Computed values

Co4HfV3 in Im-3m by r2SCAN meta-GGA -> density ρ 9.034 g/cm3, mean nearest-neighbor separation 2.568 Å, unit-cell parameter a 5.929 Å, average distance from V to its 8 nearest neighbors 2.568 Å, average distance from Hf to its 8 nearest neighbors 2.568 Å
CsEuF7Sc in No. 63 by r²SCAN+rVV10 -> density ρ 4.64 g/cm3, energy relative to the most stable decomposition products 48 meV per atom, atomization energy per atom 5.29 eV/atom
a-GeO2-SiO2 (molar ratio 50:50) by r²SCAN+rVV10 (remark: a learned potential made the glass) -> density ρ 2.93 g/cm3
Ba6BrNSn2 in No. 148 by r2SCAN meta-GGA -> density ρ 4.89 g/cm3, energy relative to the most stable decomposition products 27 meV per atom, atomization energy per atom 3.50 eV/atom
IrO3Ru in No. 10 by r2SCAN meta-GGA -> density ρ 10.35 g/cm3, energy relative to the most stable decomposition products 80 meV per atom, atomization energy per atom 5.32 eV/atom, D(E_F) 0.48 per eV per atom
BaSc2As2 in I4/mmm by r²SCAN+rVV10 -> density ρ 4.69 g/cm3
CoNi2Ge2 in Pmma by r2SCAN meta-GGA -> density ρ 8.47 g/cm3, energy relative to the most stable decomposition products 26 meV per atom, atomization energy per atom 4.54 eV/atom, D(E_F) 0.45 per eV per atom
Li4CaO3 in R-3m by r2SCAN meta-GGA -> density ρ 2.52 g/cm3, energy relative to the most stable decomposition products 17 meV per atom, atomization energy per atom 4.38 eV/atom
Al3VO7 in R3m by r2SCAN meta-GGA -> density ρ 3.37 g/cm3, energy relative to the most stable decomposition products 58 meV per atom, atomization energy per atom 6.22 eV/atom
LaBiSbO6 in Cmc21 by r²SCAN+rVV10 -> density ρ 7.59 g/cm3, energy relative to the most stable decomposition products 35 meV per atom, atomization energy per atom 5.08 eV/atom
antiperovskite Sr3SnO in Pm-3m, -0.8% uniaxial strain along [001] by r2SCAN meta-GGA -> density ρ 4.865 g/cm3, mean nearest-neighbor separation 2.778 Å, minimum first-shell coordination distance d_min of O 2.553 Å, first-shell O bond distance (max.) 2.578 Å, ⟨ε_⊥⟩ 0.173 %; vs experimental value: unstrained Sr3SnO (perovskite type, Pm-3m): density = 4.78 g/cm³
AcGe3Ra in No. 122 by HSE06 hybrid DFT -> density ρ 7.09 g/cm3, energy relative to the most stable decomposition products 51 meV per atom
Ge2NiRh in No. 26 by r2SCAN meta-GGA -> density ρ 8.96 g/cm3, energy relative to the most stable decomposition products 0 meV per atom, atomization energy per atom 4.88 eV/atom, D(E_F) 0.36 per eV per atom
Ti12Sb3Te in Pmmm by r2SCAN meta-GGA -> density ρ 6.24 g/cm3
Cu2PbSe2Te in No. 44 by r2SCAN meta-GGA -> density ρ 6.605 g/cm3, mean nearest-neighbor separation 2.481 Å, unit-cell parameter a 4.146 Å, unit-cell parameter b 12.72 Å, length of lattice vector c 5.909 Å, average Pb-site bond length (4 nearest neighbors) 2.869 Å
CaLiNb3O6 in No. 188 by r2SCAN meta-GGA -> density ρ 5.53 g/cm3, atomization energy per atom 6.41 eV/atom
Ca2O5TiZn in No. 62 by r²SCAN+rVV10 -> density ρ 4.11 g/cm3, energy relative to the most stable decomposition products 42 meV per atom, atomization energy per atom 5.82 eV/atom
Al2B5 in No. 12 by r2SCAN meta-GGA -> density ρ 2.92 g/cm3, energy relative to the most stable decomposition products 24 meV per atom, atomization energy per atom 5.49 eV/atom, D(E_F) 0.14 per eV per atom
Au2NOTi6 in No. 225 by r2SCAN meta-GGA -> density ρ 8.47 g/cm3
SnS2 in P63/mmc by r²SCAN+rVV10 -> density ρ 4.44 g/cm3, energy relative to the most stable decomposition products 312 meV per atom, atomization energy per atom 3.42 eV/atom; vs experimental value: SnS2 (P-3m1): cohesive energy = 3.49 eV per atom (heats of formation); SnS2 (α): density = 4.5 g/cm³
BTe in P-3m1 by HSE06+D3 -> density ρ 5.412 g/cm3, mean nearest-neighbor separation 1.982 Å, unit-cell parameter a 3.548 Å, length of lattice vector c 7.793 Å, average Te-site bond length (3 nearest neighbors) 2.285 Å
Li2Mo6Se3S3 in P-3 by r²SCAN+rVV10 -> density ρ 5.62 g/cm3, energy relative to the most stable decomposition products 84 meV per atom, atomization energy per atom 4.78 eV/atom
a-Al2O3-K2O-SiO2-SrO (molar ratio 35.7:19.4:24.8:20.2) by r²SCAN+rVV10 (remark: a learned potential made the glass) -> density ρ 2.82 g/cm3
BNO4 in No. 14 by r²SCAN+rVV10 -> density ρ 2.09 g/cm3, energy relative to the most stable decomposition products 44 meV per atom, atomization energy per atom 4.90 eV/atom
Sr7Si21N32 in Pm by r2SCAN meta-GGA -> density ρ 3.78 g/cm3, energy relative to the most stable decomposition products 33 meV per atom, atomization energy per atom 5.73 eV/atom
AuSe2Tl in No. 127 by r²SCAN+rVV10 -> density ρ 8.72 g/cm3, atomization energy per atom 3.14 eV/atom, D(E_F) 0.065 per eV per atom
GaNO6Zn2 in No. 8 by r²SCAN+rVV10 -> density ρ 4.37 g/cm3, energy relative to the most stable decomposition products 84 meV per atom, atomization energy per atom 4.09 eV/atom
CsNbSe2 in P63/mmc by r²SCAN+rVV10 -> density ρ 6.36 g/cm3, energy relative to the most stable decomposition products 114 meV per atom, atomization energy per atom 4.38 eV/atom
Li6Hg2O in Fm-3m by r2SCAN meta-GGA -> density ρ 5.43 g/cm3, energy relative to the most stable decomposition products 55 meV per atom, atomization energy per atom 2.29 eV/atom, D(E_F) 0.28 per eV per atom
SrMgCd5 in I-4m2 by r2SCAN meta-GGA -> density ρ 6.739 g/cm3, mean nearest-neighbor separation 2.959 Å, unit-cell parameter a 7.584 Å, length of lattice vector c 5.776 Å, d_avg (Cd site to first-shell neighbours) 3.156 Å
BaNi2O6Ti in No. 12 by r²SCAN+U -> density ρ 5.89 g/cm3, energy relative to the most stable decomposition products 40 meV per atom, D(E_F) 0.12 per eV per atom
Al4C4Hf in No. 166 by r2SCAN meta-GGA -> density ρ 5.27 g/cm3, atomization energy per atom 6.08 eV/atom